La3Ti2Ge2Si2N11 (space group No. 32), (111) surface by r²SCAN → surface energy 1.58 J/m²
Sc2Hg2O (space group No. 227), (211) surface by r2SCAN+rVV10 → surface energy 1.13 J/m²
K5Re(CN)6 (space group No. 12), (010) surface by r2SCAN+rVV10 → surface energy 0.46 J/m²
CaLaS2 (space group No. 123), (110) surface, 8.6 Å film by HISS+SOC (remark: doubtful: it includes the strain energy of another functional's geometry) → surface energy 0.56 J/m²
Pr3Si2 (space group No. 148), (10-11) surface by PBEsol → surface energy 0.94 J/m²
ordered Hf0.75Zr2.25O (space group No. 155), (0001) surface by r²SCAN → surface energy 1.93 J/m²
BaTeS3 (space group No. 62), (111) surface by r2SCAN+rVV10 → surface energy 0.41 J/m²
B11 TiAg, (100) surface, terminated by TiAg over TiAg by r²SCAN → surface energy 1.82 J/m²
β-zinc diphosphide (space group No. 14), (001) surface, terminated by ZnP over ZnP and P by r²SCAN → surface energy 0.80 J/m²
lanthanum tungsten nitride (space group No. 161), (10-14) surface by r²SCAN → surface energy 1.54 J/m²
AgCuAl2S4 (space group No. 82), (102) surface by r2SCAN+rVV10 → surface energy 0.79 J/m²
Tm3Au3Sb4 (space group No. 220), (100) surface by r²SCAN → surface energy 1.04 J/m²
MgIn2SnAs4 (space group No. 121), (211) surface by r2SCAN+rVV10 → surface energy 0.82 J/m²
Ag2SnGeS4 (space group No. 31), (120) surface, terminated by Sn over AgS2 and S by r²SCAN → surface energy 0.18 J/m²
Ti3ON (space group No. 161), (10-14) surface by r²SCAN → surface energy 2.19 J/m²
Th3In2C (space group No. 65), (061) surface by r²SCAN → surface energy 1.08 J/m²